We ran r2SCAN+U on Sr9Ni7O21 (space group R-3c) (remark: the magnetic order is undecided) and found that its total spin moment is 0.00 μB/formula unit.

When AgMg2InTe4 (space group I-42m) is calculated with r2SCANh, the net moment per formula unit is 0.00 μB.

We ran DFT-r2SCAN on LiV4O4F (space group I4/mmm) and found that its M_tot is 0.00 μB per formula unit.

When Ba₂AcBiO₆ (space group No. 14) is calculated with DFT-r2SCAN, the total magnetic moment per formula unit is 0.00 μB.

We ran DFT-HSE06 on TiTeI (space group C2/m) and found that its total magnetic moment per formula unit is 1.00 μB.

When Cd₁₅RhO₈Te₈ (space group No. 5) is calculated with DFT-r2SCAN, the total spin moment is 0.00 μB/formula unit.

We ran r2SCAN+rVV10 on CsMn₃AuTe₄ (space group No. 46) and found that its total magnetic moment per formula unit is 0.00 μ_B.

When LuOs2BC (space group Cmcm) is calculated with DFT-r2SCAN, the magnetic moment per formula unit is 0.00 μB.

We ran DFT-r2SCAN on La₂Ag₂Bi₂Ta₃Sb₃O₂₂ (space group No. 195) and found that its magnetic moment is 0.00 μB per formula unit.

When RbSrTiBr₆ (space group No. 9) is calculated with r2SCAN+U+rVV10, the total magnetic moment per formula unit is 1.00 μB.

When V₆MnNi (space group No. 123) is calculated with DFT-r2SCAN, the net moment per formula unit is 0.61 μB.

We ran DFT-r2SCAN on ThTc2Si2 (space group I4/mmm) and found that its net moment per formula unit is 0.00 μB.

We ran DFT-r2SCAN on LiBiO3 (space group R3c) and found that its magnetic moment is 0.00 μB per formula unit.

When CoAu (space group No. 166) is calculated with DFT-PBE (remark: another spin order may be lower), the total spin moment is 1.76 μB per formula unit.

We ran r2SCAN+rVV10 on AgTa₃S₆ (space group No. 150) and found that its total spin moment per formula unit is 0.00 μB.

When TlAuS₂ (space group No. 100) is calculated with DFT-r2SCAN, the magnetic moment is 0.00 μB per formula unit.

We ran DFT (LDA) on MnPTe₃ (space group No. 12) and found that its total spin moment is 0.00 μB/formula unit.

When KCdBr₃ (space group No. 161) is calculated with DFT-r2SCAN, the magnetic moment is 0.00 μB per formula unit.

When GdCuO₂ (space group No. 194) is calculated with DFT-PBEsol (remark: other calculations of this phase find no net moment), the magnetic moment is 7.0 μB per formula unit.

When LiBeBO3 (space group P-1) is calculated with DFT-PBE, the net magnetic moment is 0.00 μB/formula unit.

We ran DFT-r2SCAN on Fe4Co3Pd (space group I4/mmm) (remark: another spin order may be lower) and found that its total spin moment is 17.39 μB per formula unit.

When germanium nitride (Ge₃N₄) (space group No. 215) is calculated with DFT-r2SCAN, the magnetic moment per formula unit is 0.00 μB.

We ran DFT-r2SCAN on Th₂O₂S (space group No. 164) and found that its total magnetic moment is 0.00 μB/formula unit.

When Fe2Ir (space group C2/m) is calculated with BEEF-vdW, the total spin moment is 5.88 μB per formula unit.